Simulation summary

PET-OMat-S (machine-learned potential) predicts that LiMnOP in Pmma, No. 51 has a unit cell volume (8 atoms) of 114.2 Å³ and a volume per atom of 14.28 Å³. DFT (PBEsol) gives the lithium tantalum niobium oxide Li<sub>2</sub>TaNbO<sub>6</sub> in R3, No. 146 a unit cell volume (hexagonal axes, 30 atoms) of 315.3 Å³ and a volume per atom of 10.51 Å³. DFT (PBEsol) gives Cu3BiTe4 in P-43m a volume of the unit cell of 222.8 Å³ and a number of formula units Z of 1. PBE+U predicts that the gold vanadium oxide Au<sub>3</sub>VO<sub>4</sub> in C2/c, No. 15 has a unit cell volume (32 atoms) of 603.2 Å³. r2SCAN meta-GGA predicts that BaPt3GeP in Cmcm has a unit-cell volume (Z = 4) of 527.8 Å³. MACE-MPA-0 (machine-learned potential) predicts that CuGeIn<sub>2</sub>O<sub>6</sub> in P-6m2, No. 187 has a cell volume (10 atoms) of 121.2 Å³. r2SCAN meta-GGA predicts that YLuNi2Sb2 in P-4m2 has a unit cell volume of 123.8 Å³, a number of formula units Z of 1 and a volume per atom of 20.63 Å³. SevenNet-0 (machine-learned potential) gives IrCuAl in P3m1 a unit-cell volume of 40.41 Å³, a number of atoms in the cell of 3 and a volume per atom of 13.47 Å³.